DFT results

BaCs4P6O18 (space group P31c, No. 159)
functional: DFT (r2SCAN)
hole effective mass in the ab plane: 33 m_e
mh* (∥ c): 26 m_e

RhPbH2F8 (space group C2/m, No. 12)
functional: r2SCAN+rVV10
mh* (∥ c): 0.87 m_e
mh* (∥ b): 13 m_e
hole effective mass perpendicular to the bc plane: 20 m_e

Ba2YInTe5 (space group Cmc21)
functional: r2SCAN+rVV10
mh* (∥ b): 0.44 m_e
hole eff. mass (a direction): 1.5 m_e
mh* (∥ c): 1.8 m_e

Zn2Ag3F8 (space group C2/m, No. 12)
functional: DFT (r2SCAN)
hole mass 9° off the bc-plane normal: 2.8 m_e
mh* (∥ b): 2.9 m_e
hole band mass in a direction inclined at 9° to [001]: 19 m_e